r²SCAN gives the calcium magnesium nitride CaMg$_{2}$N$_{2}$ (space group P$\bar{3}$m1, trigonal) (partner: Ag(111)) a work of adhesion to Ag(111) by r2SCAN of 0.76 J/m².